Computed values

Task: estimate the DFT-HSE06 result for Cs2H4Mg [No. 139] (uniaxial strain ∥ [100]: -0.8%).
Answer: theoretical bandgap 4.0 eV

Q: What does DD-RSH-CAM give for a N self-interstitial in N3Sr2V [No. 15] (remark: further charges may be stable)?
A: The ε(+/3+) − Ev is 0.51 eV, the Ec − ε(+/3+) is 2.54 eV, the ε(0/+) − Ev is 1.11 eV, the Ec − ε(0/+) is 1.94 eV, the ε(-/0) − Ev is 2.38 eV and the Ec − ε(-/0) is 0.68 eV.

Task: estimate the r2SCAN+rVV10 result for I3OPa [No. 12].
Answer: E above hull 0.0 meV atom⁻¹, atomisation energy per atom 4.71 eV atom⁻¹, density 5.99 g cm⁻³ and formation energy E_f calculated with spin–orbit coupling (SOC) -1.909 eV atom⁻¹

Task: estimate the DFT-HSE06 result for MgNiO10Ti3Zr [No. 2].
Answer: highest magnetic moment on any atom 1.70 μ_B, volume magnetization μ0M 0.00 T and energy advantage of parallel spin alignment over the best alternative arrangement -1 meV per magnetic atom